First-principles data

Within r²SCAN+D3(BJ)-ATM, LiAlS2 [C2] is found to have a calculated electronic band gap of 3.06 eV.